We ran r²SCAN+U on O4WY (space group C2, monoclinic) and found that its average on-site harmonic force constant for yttrium is 211 N/m, its average on-site harmonic force constant for tungsten is 579 N/m and its average on-site harmonic force constant for oxygen is 223 N/m.
When Mn3NiP2 (space group Pmc2_1, orthorhombic) is calculated with r²SCAN+DMFT at 600 K with a fixed double counting, the DMFT magnetic-ion character of the band-edge states (lesser of the two edge values, 0 if there is no gap or a broad band defines it) is 0.00 %.
When a-Se0.39Si0.38Ge0.23 is calculated with r2SCAN (remark: a learned potential made the glass), the static relative permittivity is 12.056.
We ran r2SCAN on MgTi2O3 (space group R-3m) and found that its net magnetization is 0.00 μB per atom.